Calculated properties

- monoclinic MgSrBaP2 (space group Cm, No. 8): LDA (remark: doubtful: it includes the strain energy of another functional's geometry) energy of mixing from Ba2MgP2 and Sr2MgP2 in the Cmc21 structure 9.290 meV/atom